| Formula | Space group | Functional | Enthalpy of formation [eV/atom] |
|---|---|---|---|
| Au3Mn | P63/mmc | r²SCAN | -0.21 |